Computed values

[r2SCAN+rVV10] C₄H₁₆I₄N₂O₂Pb (P2₁/c, #14): K/G = 2.27, vl = 2.83 km/s, vt = 1.49 km/s, mean sound velocity vm = 1.66 km/s, θ_Debye = 207 K, glass limit of κ_lat = 0.57 W m-1 K-1
[r2SCAN+U] V5O12 (C2): K/G = 1.87, vl = 5.14 km/s, vt = 2.87 km/s, mean sound velocity vm = 3.20 km/s, θ_Debye = 396 K, glass limit of κ_lat = 1.0 W m-1 K-1